Rh3In (space group I4/mmm, tetragonal)
functional: PET-OMat-S (machine-learned potential)
volume of the unit cell: 123.9 Å³
number of formula units Z: 2